Computed values

In<sub>2</sub>SiS<sub>3</sub> (P-1) by r2SCAN + spin-orbit coupling (remark: The undoped crystal's own electrons and holes change the coefficient by 10 μV/K or more up to 10¹⁸ per cm³ at 900 K, and the second set's often at heavier doping and lower temperature too. Those values hang on the gap, and on giving electrons and holes the same relaxation time. r2SCAN usually makes a gap too narrow. HSE06 gives these bands a gap of 1.02 eV) => undoped Seebeck coefficient (600 K) -23 μV/K, undoped Seebeck coefficient (900 K) -5 μV/K
C<sub>7</sub>H<sub>2</sub>Ag<sub>2</sub>O<sub>6</sub> (C2/c) by r2SCAN + spin-orbit coupling => undoped Seebeck coefficient (900 K) 433 μV/K
Bi<sub>2</sub>MgSr<sub>2</sub> (Cmc2<sub>1</sub>) by HSE06 + spin-orbit coupling => undoped Seebeck coefficient (a, 300 K) -595 μV/K, undoped Seebeck coefficient (a, 600 K) -339 μV/K, undoped Seebeck coefficient (a, 900 K) -252 μV/K, undoped Seebeck coefficient (b, 600 K) -186 μV/K, undoped Seebeck coefficient (b, 900 K) -44 μV/K
CuK<sub>5</sub>Sb<sub>2</sub> (R-3m) by r2SCAN + spin-orbit coupling (remark: The undoped crystal's own electrons and holes change the coefficient by 10 μV/K or more up to 10¹⁸ per cm³ at 900 K, and the second set's often at heavier doping and lower temperature too. Those values hang on the gap, and on giving electrons and holes the same relaxation time. r2SCAN usually makes a gap too narrow. HSE06 gives these bands a gap of 1.34 eV) => undoped Seebeck coefficient (a, 900 K) -648 μV/K, undoped Seebeck coefficient (c, 900 K) -739 μV/K
YPtSb (F-43m) by r2SCAN + spin-orbit coupling (remark: The undoped crystal's own electrons and holes change the coefficient by 10 μV/K or more up to 10¹⁸ per cm³ at 600 K and up to 10¹⁹ at 900 K, and the second set's often at heavier doping and lower temperature too. Those values hang on the gap, and on giving electrons and holes the same relaxation time. HSE06 gives these bands a gap of 0.58 eV) => undoped Seebeck coefficient (300 K) -227 μV/K, undoped Seebeck coefficient (600 K) 25 μV/K, undoped Seebeck coefficient (900 K) 50 μV/K
Bi<sub>3</sub>Mg<sub>3</sub>La (R-3) by HSE06 + spin-orbit coupling => undoped Seebeck coefficient (a, 300 K) -206 μV/K, undoped Seebeck coefficient (a, 600 K) -63 μV/K, undoped Seebeck coefficient (a, 900 K) -26 μV/K, undoped Seebeck coefficient (c, 300 K) 824 μV/K, undoped Seebeck coefficient (c, 600 K) 448 μV/K, undoped Seebeck coefficient (c, 900 K) 324 μV/K
velikite (SnHgCu<sub>2</sub>S<sub>4</sub>) by HSE06 + spin-orbit coupling => undoped Seebeck coefficient (a, 600 K) -387 μV/K, undoped Seebeck coefficient (a, 900 K) -240 μV/K, undoped Seebeck coefficient (c, 600 K) -421 μV/K, undoped Seebeck coefficient (c, 900 K) -272 μV/K
BaS<sub>3</sub> (barium trisulfide) (P-42<sub>1</sub>m) by r2SCAN + spin-orbit coupling => undoped Seebeck coefficient (900 K) -462 μV/K
TiHfSe<sub>4</sub> (P2/m) by r2SCAN + spin-orbit coupling (remark: The undoped crystal's own electrons and holes change the coefficient by 10 μV/K or more up to 10¹⁹ per cm³ at 300 K, up to 10²⁰ at 600 K and up to 10²⁰ at 900 K, and the second set's often at heavier doping and lower temperature too. Those values hang on the overlap, and on giving electrons and holes the same relaxation time. r2SCAN can close a real gap. HSE06 gives these bands a gap of 0.27 eV) => undoped Seebeck coefficient (best conducting, 300 K) -13 μV/K, undoped Seebeck coefficient (best conducting, 600 K) -23 μV/K, undoped Seebeck coefficient (best conducting, 900 K) -26 μV/K, undoped Seebeck coefficient (second, 300 K) 35 μV/K, undoped Seebeck coefficient (second, 600 K) 31 μV/K, undoped Seebeck coefficient (second, 900 K) 23 μV/K
Mg<sub>6</sub>Ge<sub>2</sub>Si (Immm) by r2SCAN + spin-orbit coupling (remark: The undoped crystal's own electrons and holes change the coefficient by 10 μV/K or more up to 10¹⁹ per cm³ at 600 K and up to 10²⁰ at 900 K, and the second set's often at heavier doping and lower temperature too. Those values, of which some even have their sign reversed, hang on the gap, and on giving electrons and holes the same relaxation time. r2SCAN usually makes a gap too narrow. HSE06 gives these bands a gap of 0.47 eV) => undoped Seebeck coefficient (a, 300 K) -157 μV/K, undoped Seebeck coefficient (a, 600 K) -63 μV/K, undoped Seebeck coefficient (a, 900 K) -39 μV/K, undoped Seebeck coefficient (b, 300 K) -175 μV/K, undoped Seebeck coefficient (b, 600 K) -68 μV/K, undoped Seebeck coefficient (b, 900 K) -42 μV/K
antifluorite magnesium stannide by HSE06 + spin-orbit coupling => undoped Seebeck coefficient (300 K) -48 μV/K, undoped Seebeck coefficient (600 K) -45 μV/K, undoped Seebeck coefficient (900 K) -50 μV/K
BiCuPtS3 (P212121) by r2SCAN + spin-orbit coupling (remark: The undoped crystal's own electrons and holes change the coefficient by 10 μV/K or more up to 10¹⁹ per cm³ at 600 K and up to 10²⁰ at 900 K, and the second set's often at heavier doping and lower temperature too. Those values, of which some even have their sign reversed, hang on the gap, and on giving electrons and holes the same relaxation time. r2SCAN usually makes a gap too narrow) => undoped Seebeck coefficient (c, 300 K) -456 μV/K, undoped Seebeck coefficient (c, 600 K) -234 μV/K, undoped Seebeck coefficient (c, 900 K) -149 μV/K